r²SCAN run on Fe4Ni5Zn (Pmmm) (remark: the magnetic order is undecided) finished: largest atom-resolved magnetic moment = 3.02 Bohr magnetons, magnetisation μ_0M = 1.50 T, absolute spin polarisation at the Fermi level = 47 %, lowest energy among non-FM spin configurations, referenced to FM = 3 meV per magnetic atom